DFT results

Crystal  Space group  Case  Functional  Remark  Result
ZnPtAs  No. 216  cell parameters taken from MgPtAs  PBEsol  -  lowest optical phonon at the zone centre (negative if imaginary) 113.4 cm⁻¹; electron-phonon coupling constant λ 0.963; electrons' mean free path at 300 K 3.716 nm
BaAgCd2  Cmcm  -  r2SCAN  -  interband ε2 (0.5 eV) 51; interband ε2 (0.75 eV) 32; interband ε2 (1 eV) 34; interband ε2 (1.25 eV) 31; interband ε2 (1.5 eV) 22; interband ε2 (2 eV) 16
C6H14N8NiO2  No. 14  -  r2SCAN+rVV10  -  mean Bader charge (Ni) 0.98 e; mean Bader charge (C) 0.76 e; mean Bader charge (O) -0.56 e; mean Bader charge (N) -0.76 e; mean Bader charge (H) 0.12 e
Ba2PdPtBi4  Amm2  -  r2SCAN+rVV10  -  shear modulus 20.1 GPa; Young's modulus 54.0 GPa; Poisson ratio 0.34; density 9.60 g/cm³; hydrostatic bulk modulus 56.0 GPa; universal anisotropy index 0.09
CaZrCo2  No. 123  -  HSE12  -  spin polarisation near the Fermi level -2.27 %; largest spin moment on one atom 1.815 μB
MnFe  Pmma  -  r2SCAN  -  net magnetic moment 0.00 μB per atom
Sc6WO12  No. 148  +2% axial strain along [1-100] at fixed cross-section  SCAN0  -  calculated smallest direct gap 5.824 eV
C12H8Cl2CuN4  P21/c  -  r2SCAN+rVV10  -  electrons per atom (filled shells, Cu 3d) 9.3; band centre from the valence band top (filled shells, Cu 3d) -2.12 eV; electrons per atom (filled shells, C 2p) 2.6; band centre from the valence band top (filled shells, C 2p) -5.59 eV; electrons per atom (filled shells, N 2p) 3.4; band centre from the valence band top (filled shells, N 2p) -4.26 eV
Mn3ZnGa2  P4/mmm  -  r2SCAN  -  bulk modulus 90 GPa
ordered Rb0.5Li0.5OsO4  No. 12  -  r2SCAN  -  field gradient Vzz (Rb) -5.91 ×10²¹ V/m²; field gradient's asymmetry (Rb) 0.22; quadrupole coupling size (Rb) 19.1 MHz; highest NQR line (Rb) 9.62 MHz; field gradient Vzz (Li) -0.07 ×10²¹ V/m²
U2Rh2Sn  P4/mbm  +3% biaxial strain in the (001) plane  PBEsol  doubtful: the average over energy may be far from the value at the Fermi level itself, and can even change the other way  density of states within about 0.2 eV of the Fermi level 2.175 states/eV per atom
ZrMnGa5  P4/mmm  -  r2SCAN  -  shear modulus 52.2 GPa; Young's modulus 133 GPa; Poisson ratio 0.27; density 7.06 g/cm³; hydrostatic bulk modulus 95.7 GPa; universal anisotropy index 0.51
Co2Al9  No. 14  -  r2SCAN  -  shear modulus 83 GPa; Young's modulus 201 GPa
ordered Ba0.75Sr0.25Pt2  No. 160  -  r2SCAN  -  interband ε2 (0.5 eV) 36; interband ε2 (0.75 eV) 22; interband ε2 (1 eV) 21; interband ε2 (1.25 eV) 19; interband ε2 (1.5 eV) 23; interband ε2 (2 eV) 30
MgY2F8  C2/m  (001) surface, 12.9 Å film  PBEsol  -  surface electron affinity 1.34 eV
MoCr2Ga  No. 131  -  r2SCAN  -  interband ε2 (0.5 eV) 76; interband ε2 (0.75 eV) 53; interband ε2 (1 eV) 43; interband ε2 (1.25 eV) 31; interband ε2 (1.5 eV) 26; interband ε2 (2 eV) 20
ordered Sr2.5Ca0.5AlO4F  No. 42  La incorporated on the Sr sublattice, Wyckoff 8d, x = 0.17, y = 0, z = 0.34, optimal growth conditions for forming this defect  r2SCAN with HSE06 band edges  further charges may be stable  formation energy with Fermi level at valence band top (charge +1) -3.36 eV; formation energy with Fermi level at valence band top (charge -1) 8.22 eV
Zn3Cd2In2S8  F222  -  HSE06  -  lattice constant a 11.03 Å; lattice constant b 11.19 Å; lattice constant c 11.40 Å; density 4.284 g/cm³; mean distance to the nearest neighbour 2.375 Å; shortest distance from Zn to its first shell of neighbours 2.311 Å
molybdenum tetrafluoride  No. 1  -  r2SCAN+U+rVV10  -  elastic constant (C11) 159 GPa; elastic constant (C12) 66.2 GPa; elastic constant (C13) 5.4 GPa; elastic constant (C22) 161 GPa; elastic constant (C23) 4.0 GPa; elastic constant (C33) 43.4 GPa
Cu2InGaS4  I-4  -  HSE06 + spin-orbit coupling  -  undoped conductivity over relaxation time (a, 900 K) 0.00024 ×10¹⁸ per Ω m s; undoped conductivity over relaxation time (c, 900 K) 0.00023 ×10¹⁸ per Ω m s
Pt10CdIn  No. 65  (001)-plane biaxial strain: +1.6%  r2SCAN  -  calculated band gap 0.00 eV
Sr3MgV2O9  No. 164  -  r2SCAN shifted to the HSE06 gap  -  calculated onset above band gap 0.29 eV; onset of direct absorption at 10 per μm 2.94 eV; direct absorption at 589 nm 0.00 per μm; efficiency of an ideal solar cell 0.5 μm thick by direct absorption 5.6 %
NaHCl2  Pnnm  +4.5% uniaxial strain along [010], other dimensions held  G0W0+BSE  -  binding energy of the lowest direct exciton 1.050 eV; energy of the lowest bright exciton 7.197 eV; refractive index at 589 nm with excitons 1.630
Rb3Zn2PdF9  No. 164  -  r2SCAN  -  energy above hull 9 meV/atom; cohesive energy 3.73 eV/atom; density 5.06 g/cm³
iron(II) thiocyanate  No. 12  -  r2SCAN+rVV10 and HSE06  -  electronic permittivity 4.02; ionic permittivity 2.34; refractive index 2.00; birefringence 0.649; reflectance below the gap 0.112; electronic polarisability 13.8 Å³ per formula unit
Mg2RhAg  No. 123  -  r2SCAN  -  permittivity at 633 nm (ε1) -14; permittivity at 633 nm (ε2) 12
LaCuGa2  No. 63  -  r2SCAN  -  reflectance (450 nm) 57 %; reflectance (550 nm) 60 %; reflectance (633 nm) 60 %; reflectance (650 nm) 59 %
ZrTiPt2Si2  P-4m2  -  r2SCAN  -  elastic constant C13 135.6 GPa; elastic constant C33 246.5 GPa; elastic constant C44 86.24 GPa; Poisson's ratio (Hill average) 0.314; longitudinal speed of sound in a polycrystal 5.466 km/s; transverse speed of sound in a polycrystal 2.845 km/s
Nb12RhSn3  Pmmm  -  r2SCAN  -  absorption of a small sphere in water (400 to 700 nm) 12 μm²/μm³; absorption of a small sphere in water (700 to 1350 nm) 3.3 μm²/μm³
Cd4BeSe5  No. 82  Be vacancy, Δμ at the growth limit of lowest defect ΔHf  r2SCAN+rVV10 with HSE06 band edges  further charges may be stable  formation energy with Fermi level in mid gap 1.51 eV
AgCu2TaS4  No. 111  -  r2SCAN  -  elastic constant (C11) 86.6 GPa; elastic constant (C12) 13.9 GPa; elastic constant (C13) 11.9 GPa; elastic constant (C33) 68.4 GPa; elastic constant (C44) 11.3 GPa; elastic constant (C66) 18.8 GPa
C28H22O2S4  No. 14  pressure: 3 GPa  LDA  -  calculated band gap 0.88 eV